formula; symmetry; case; method; remark; result
Dy1 P1 Se4; No. 2; (001)-oriented surface; r2SCAN; 4f levels left out; surface ionization potential (IP) 6.2 eV
Mg-Au-Zn compound Mg₆AuZn₂; No. 164; -; r2SCAN; -; "NN Mg–Au separation 2.70 Å; NN Mg–Zn separation 2.77 Å"
calcium scandium titanium oxide CaSc₂TiO₆; No. 146; -; r2SCAN; -; "vibrational Helmholtz energy A_vib at 50 K 67 meV/atom; vibrational Helmholtz energy A_vib at 100 K 67 meV/atom; vibrational Helmholtz energy A_vib at 200 K 60 meV/atom; vibrational Helmholtz energy A_vib at 298 K 46 meV/atom; vibrational Helmholtz energy A_vib at 600 K -34 meV/atom; vibrational Helmholtz energy A_vib at 1000 K -194 meV/atom"
Si₂₁Se₂₁S₅₈ glass; -; -; r²SCAN+rVV10; a learned potential made the glass; "harmonic phonon specific heat at 500 K 0.570 J/g·K; harmonic phonon specific heat at 600 K 0.581 J/g·K"
Ca1 Cl1 P1 Sr1; No. 156; -; r2SCAN; -; "lattice parameter a 4.409 Å; c-axis length 7.435 Å; density 2.576 g/cm³; mean nearest-neighbour (NN) spacing 2.857 Å"
LaAg6Si2; P4/mmm; -; r2SCAN; doubtful; Debye temperature (elastic) 248.9 K
strontium calcium tin oxide Sr₃Ca₃Sn₂O; No. 156; 1 + 1 superlattice; MACE-MPA-0 (machine-learned potential); -; Debye temperature (elastic) 240.9 K
alpha-CdIn₂Se₄; -; at 600 K; r²SCAN+rVV10; -; "cubic anharmonic force as a percentage of the harmonic force at classical thermal displacements 29; four-phonon scattering as a percentage of all scattering of heat-carrying phonons 28; percentage of κ_lat carried by phonon coherences 6"
manganese gallium rhodium oxide MnGaRhO₆; No. 102; -; r²SCAN+U; -; "Mn-site Vzz 1.66 ×10²¹ V/m²; manganese electric field gradient (EFG) asymmetry parameter 0.14; magnitude of CQ(Mn) 13.2 MHz; highest zero-field quadrupole resonance frequency of the Mn nuclei 3.95 MHz; Ga-site Vzz -2.40 ×10²¹ V/m²; gallium electric field gradient (EFG) asymmetry parameter 0.47"
Ba-Sr-Ni compound Ba₃SrNi; No. 221; -; r2SCAN; -; "C11 24.6 GPa; C12 9.5 GPa; C44 10.0 GPa"
In₀.₃₇₅Ga₀.₆₂₅As₀.₂₅Sb₀.₇₅/AlₓGa₁₋ₓSb (x = 0.1875) grown on AlSb(001); -; -; HSE06+SOC; -; "barrier height for electrons going from In₀.₃₇₅Ga₀.₆₂₅As₀.₂₅Sb₀.₇₅ to Al₀.₁₈₇₅Ga₀.₈₁₂₅Sb 0.452 eV; barrier height for holes going from In₀.₃₇₅Ga₀.₆₂₅As₀.₂₅Sb₀.₇₅ to Al₀.₁₈₇₅Ga₀.₈₁₂₅Sb -0.000387 eV; calculated band gap of In₀.₃₇₅Ga₀.₆₂₅As₀.₂₅Sb₀.₇₅ 0.240 eV; calculated band gap of Al₀.₁₈₇₅Ga₀.₈₁₂₅Sb 0.691 eV"
ZnAlSbTe; R3m; -; r²SCAN+rVV10; -; total magnetic moment per atom 0.0 μB/atom
1L-MoₓW₁₋ₓS₂ (x = 0.25)/1L-HfS₂; -; -; r²SCAN+rVV10 with HSE06 band edges; -; barrier height for electrons going from HfS₂ to Mo₀.₂₅W₀.₇₅S₂ 0.933 eV
Ba-Pt-Au compound Ba₂Pt₅Au₁₂; No. 166; -; r2SCAN; -; "reflectivity (450 nm) 51 %; reflectivity (550 nm) 50 %; reflectivity (633 nm) 55 %; reflectivity (650 nm) 55 %"
HfTa3C4; Pm-3m; -; PBEsol+SOC; -; "unscreened plasma frequency 7.2 eV; rms Fermi velocity 0.88 ×10⁶ m/s; Allen–Dynes logarithmically averaged phonon energy 24 meV; root-mean-square phonon energy ħω_2 weighted by electron–phonon coupling 42 meV; λ⟨(ħω)²⟩ 1200 meV²; energy below which phonons contribute 50% of the EPC constant λ 18 meV"
bismuth tin telluride Bi₂SnTe₅; No. 5; -; r²SCAN+rVV10; -; "density 7.16 g/cm³; energy above the convex hull of competing phases 9 meV/atom; crystal binding energy relative to isolated atoms 2.87 eV per atom"